crystal & symmetry & case & method & remark & result & expt. \\
\hline
triclinic C20H20Br4I2N4 & P-1, #2 & - & r2SCAN+rVV10 & - & DOS effective mass m_d* of the conduction band 3.6 m_0; N_c at 300 K 1.7e+20 cm⁻³; energy difference between the first and second conduction bands 0.55 eV; effective mass (holes) 4.7 m_0; m_h* (DOS) 5.7 m_0; valence band effective density of states N_v at 300 K 3.4e+20 cm⁻³ & - \\
tetragonal Cs4CaF5 & I4/m, #87 & - & r²SCAN & - & cohesion energy 3.89 eV per atom; density 3.82 g cm⁻³ & - \\
trigonal HfRh2AsP & P3m1, #156 & 1 + 1 superlattice & r²SCAN & - & density 9.977 g cm⁻³; average nearest-neighbor distance ⟨d_NN⟩ 2.419 Å; unit-cell edge length a 3.934 Å; cell length c 6.086 Å; average distance between P and its 7 nearest neighbours 2.492 Å; average distance between As and its 7 nearest neighbours 2.564 Å & - \\
orthorhombic cobalt monogermanide & Pnma, #62 & -1% biaxial strain in the (010) plane & PBEsol & without LO-TO splitting & ω_max(Γ) 309 cm^-1 & - \\
tetragonal Ba2Fe2OS2F2 & I4/mmm, #139 & - & r²SCAN & - & bulk modulus B_0 75 GPa & - \\
hexagonal SrInSi & P63/mmc, #194 & - & r²SCAN & - & CIE 1976 lightness 72; color coordinate a* 0.00; CIELAB b* 0.00; CIE 1976 a,b chroma 0.00 & - \\
MnSnF4 & C2 & - & r2SCAN+U+rVV10 & - & number of electrons in occupied 3d states per Mn atom 5.1; band center ε_3d − E_VBM of occupied Mn states -1.76 eV; number of electrons in occupied 5s states per Sn atom 1.7; band center ε_5s − E_VBM of occupied Sn states -3.63 eV; number of electrons in occupied 5p states per Sn atom 0.9; band center ε_5p − E_VBM of occupied Sn states -3.91 eV & - \\
rhombohedral Y2Rh3Si & R-3m, #166 & - & r²SCAN & - & bulk modulus B_0 154 GPa & - \\
tetragonal ZnGa2SnN4 & I-42m, #121 & - & HSE06 & - & computed band-gap energy 1.9 eV & - \\
tetragonal PtAu2Zn & I-4m2, #119 & point defect Ag_Pt, 1 in 8 & PBEsol & - & density of states within about 0.4 eV of the Fermi energy 0.262 states/eV per atom & - \\
TaSb & P4/nmm & - & r2SCAN+rVV10 & - & maximum ρλ over the transport axes 36.8 ×10⁻¹⁶ Ω m² & - \\
Sb2SeS2 & R-3m & - & HSE06+SOC & - & intrinsic Seebeck coefficient at 600 K with DOS scattering -629 μV K⁻¹; intrinsic Seebeck coefficient at 900 K with DOS scattering -427 μV K⁻¹ & - \\
tetragonal FePt3 & I4/mmm, #139 & - & r2SCAN+SOC & - & MAE density -5.01 MJ/m³; magnetic anisotropy ΔE -1.8 meV per magnetic atom; spin part of the magnetisation 0.85 T & FePt3 (chemically disordered, Fm-3m): magnetic anisotropy constant = 0.006 MJ/m³ (film, uniaxial Ku, disordered by ion irradiation); FePt3 (disordered, Fm-3m): saturation moment per atom = 1 μB (disordered by plastic deformation, 24.9 at.% Fe) \\
SrAgZnF6 & C2/c & - & r²SCAN & - & DOS effective mass m_d* of the conduction band 24 m_0; N_c at 300 K 2.9e+21 cm⁻³; gap to the next-higher conduction band in the same spin channel 3.39 eV; effective mass (holes) 39 m_0; m_h* (DOS) 17 m_0; valence band effective density of states N_v at 300 K 1.7e+21 cm⁻³ & - \\
tetragonal HfCuCd & P4/nmm, #129 & - & optPBE-vdW & - & density of states within about 0.2 eV of the Fermi energy 0.874 states/eV per atom & - \\
monoclinic Ca2AgScTe4 & P2/m, #10 & p-type conduction & r2SCAN+SOC & The undoped crystal's own electrons and holes change the coefficient by 10 μV/K or more up to 10¹⁹ per cm³ at 600 K and up to 10²⁰ at 900 K, and the second set's often at heavier doping and lower temperature too. Those values, of which some even have their sign reversed, hang on the gap, and on giving electrons and holes the same relaxation time. r2SCAN usually makes a gap too narrow. HSE06 gives these bands a gap of 0.77 eV & max. power factor/τ (T = 300 K) 4.2 ×10¹⁰ W/(m K² s); max. power factor/τ (T = 600 K) 12 ×10¹⁰ W/(m K² s); max. power factor/τ (T = 900 K) 21 ×10¹⁰ W/(m K² s) & - \\
rhombohedral MgSb2Te4 & R-3m, #166 & - & r2SCAN+rVV10 & without LO-TO splitting & ω_max(Γ) 221 cm^-1 & - \\
PdAu2F5 & C2/m & -1% uniaxial strain along [100] & rev-vdW-DF2 & - & volume 16 Å³ per atom & - \\
triclinic Ag2HgBr2I2 & P1, #1 & - & LAK & - & average electron effective mass 0.28 m_0 & - \\
C3H4N2O2 & C2/c & - & r2SCAN+rVV10 & - & E above hull 94 meV atom⁻¹; cohesion energy 4.87 eV per atom; density 1.79 g cm⁻³ & - \\
kotoite-type nickel orthoborate & - & at 600 K & r2SCAN+U & - & lattice contribution to the thermal conductivity along a within one grain of size 100 nm 4.5 W m⁻¹ K⁻¹; intragrain lattice thermal conductivity along b for a grain size of 100 nm 4.3 W m⁻¹ K⁻¹; lattice thermal conductivity along the c axis within a single 100 nm grain 4.1 W m⁻¹ K⁻¹ & - \\
Cd3SeTe2 & I-4m2 & - & r2SCAN+D3(BJ)-ATM & - & volume 33 Å³ per atom & - \\
orthorhombic Ru3In2B2 & Cmmm, #65 & - & PBEsol & - & lowest zone-centre optic mode frequency (negative when imaginary) 43.31 cm^-1 & - \\
tetragonal VPd6In (100) & P4/mmm, #123 & terminated by 4 Pd over VPd2In & r²SCAN & - & WF 4.8 eV & - \\
amorphous Al74B26 oxynitride with 22% N & - & - & r2SCAN+rVV10 & a learned potential made the glass & density 2.918 g cm⁻³; elastic modulus (E) 155.706 GPa; average cation coordination number 4.141; bond length (mean) 1.753 Å; formation energy per atom (E_form) -2.606 eV per atom & - \\
tetragonal Cu2CdCl4 & P-42m, #111 & - & MS-B86bl & - & computed direct gap E_g,dir 0.968 eV & - \\
talc-1A (Mg3Si4O10(OH)2) & - & at 300 K & r2SCAN+rVV10 & - & median heat-carrier speed in the most thermally conductive direction 4.0 km/s & - \\
orthorhombic HfZr2N & Cmc21, #36 & - & r²SCAN & - & ρ (I ∥ a) at 300 K 39 μΩ cm; resistivity ρ_b at T = 300 K 140 μΩ cm; ρ_c(300 K) 64 μΩ cm & - \\
La2MgTiO6 & P21/c & La vacancy & r2SCAN with HSE06 band edges & further charges may be stable & unpaired-spin count for q = +2 1; unpaired-spin count for q = +1 0.00; unpaired-spin count for q = -2 1; unpaired-spin count for q = -3 0.00 & - \\
monoclinic ScW5 & C2/m, #12 & - & HSE06 & - & volume 16 Å³ per atom & - \\
cubic NbVCrFe & F-43m, #216 & - & r2SCAN+SOC & - & orbital contribution to the Nb magnetic moment with spins oriented along the a axis -0.014 μB; orbital contribution to the V magnetic moment with spins oriented along the a axis -0.032 μB; orbital contribution to the Cr magnetic moment with spins oriented along the a axis -0.008 μB; orbital contribution to the Fe magnetic moment with spins oriented along the a axis 0.037 μB & - \\
Fm-3m RbH(100)/Fd-3m Si(100) junction & - & - & r2SCAN+rVV10 & - & work of separation W_sep 0.702 J m⁻²; shortest film–substrate distance 1.52 Å; interface dipole -1.72 eV & - \\